At the DFT-r2SCAN level, Ti2Zn5Sn in Pbam shows an interband ε2 (0.5 eV) of 32, an interband ε2 (0.75 eV) of 27, an interband ε2 (1 eV) of 22, an interband ε2 (1.25 eV) of 17, an interband ε2 (1.5 eV) of 17 and an interband ε2 (2 eV) of 20. At the DFT-r2SCAN level, SrCa3Pd in Amm2 shows an interband ε2 (0.5 eV) of 87, an interband ε2 (0.75 eV) of 41, an interband ε2 (1 eV) of 23, an interband ε2 (1.25 eV) of 16, an interband ε2 (1.5 eV) of 12 and an interband ε2 (2 eV) of 4.8. At the DFT-r2SCAN level, YIr3 in R-3m shows an interband ε2 (0.5 eV) of 109, an interband ε2 (0.75 eV) of 65, an interband ε2 (1 eV) of 54, an interband ε2 (1.25 eV) of 50, an interband ε2 (1.5 eV) of 45 and an interband ε2 (2 eV) of 28. At the DFT-r2SCAN level, NiZn2Si2 in C2/m shows an interband ε2 (3 eV) of 22 and an interband ε2 (5 eV) of 9.8.